DFT results

At the r2SCAN+U level, Al$_{10}$FeMo$_{9}$O$_{30}$ [P1] shows a cell volume V (Z = 1) of 594.0 Å³. According to GGA-PBEsol, HfO$_{4}$Si [P2] has a unit-cell volume of 296.4 Å³ and a number of atoms in the cell of 18. According to SCAN+rVV10, NiO$_{6}$RuSr [P312] has a unit cell volume of 115.2 Å³ and a number of formula units Z of 1. According to OFR2, Hf2GeSi2 [P4/mbm] has a unit cell volume (Z = 2) of 169.2 Å³. According to MACE-MPA-0 (machine-learned potential), Sn2InN [R-3m] has a unit cell volume (hexagonal axes) of 260.9 Å³ and a number of formula units Z of 3. At the r²SCAN level, AuSY$_{2}$ [Cmcm] shows a unit cell volume (16 atoms) of 365.0 Å³. According to PBE+D3(BJ)-ATM, S$_{2}$Se$_{2}$TiZr [P3m1] has a volume of the conventional unit cell (6 atoms) of 128.8 Å³. At the r²SCAN level, Ca2In5Bi [P4/mmm] shows a volume of the conventional unit cell of 214.1 Å³ and a number of atoms in the cell of 8. According to r2SCAN+rVV10, MgZn$_{5}$ [P$\bar{6}$m2] has a cell volume V of 91.03 Å³ and a number of atoms in the cell of 6. According to HSE, TlInSe [P21/m] has a unit cell volume (Z = 2) of 189.1 Å³. At the r2SCAN+D4 level, AlBr$_{6}$Sb [C2/m] shows a unit cell volume of 1128 Å³, a number of formula units Z of 4 and a volume per atom of 35.25 Å³. According to GGA-PBEsol, Ga$_{2}$MoNi$_{12}$V [I4/mmm] has a unit-cell volume (Z = 2) of 353.3 Å³ and a volume per atom of 11.04 Å³.